{"compound": "Au₁₅La₂Sn₂", "space_group": "R3̄m", "method": "r2SCAN", "distance to the convex hull [meV per atom]": 53, "cohesive energy (E_coh) [eV per atom]": 3.79, "D(EF) [per eV per atom]": 0.44, "γ_bare [mJ/(mol K²)]": 19.6, "ρ [g/cm³]": 14.85, "E_form (SOC) [eV per atom]": -0.339}
{"compound": "AlHfNb₂", "space_group": "P2₁/m", "method": "r2SCAN", "distance to the convex hull [meV per atom]": 55, "cohesive energy (E_coh) [eV per atom]": 5.92, "D(EF) [per eV per atom]": 0.79, "γ_bare [mJ/(mol K²)]": 7.44, "ρ [g/cm³]": 8.69, "E_form (SOC) [eV per atom]": -0.216}